Simulation summary

* FeAsS (P2_1/c): DFT-LDA cell volume 163.0 Å³, number of formula units Z 4
* MgCuP (F-43m): DFT (r2SCAN) cell volume 194.3 Å³, number of atoms in the cell 12
* LaAuZnP2 (Cm): DFT (r2SCAN) cell volume (Z = 2) 207.4 Å³
* K3LuH6 (P21/c): hybrid DFT (HSE06) cell volume 388.4 Å³, number of formula units Z 2
* c-BAs: PET-OMat-S+D3(BJ) (machine-learned potential) cell volume (8 atoms) 108.7 Å³, volume per atom 13.59 Å³
* PdSe2 (C2/c): r2SCAN+rVV10 cell volume 245.2 Å³, number of atoms in the cell 12
* VN (I41md): DFT (r2SCAN) cell volume 68.12 Å³, number of formula units Z 4
* GeC (R-3m): DFT (PBEsol) cell volume (hexagonal axes, Z = 6) 146.9 Å³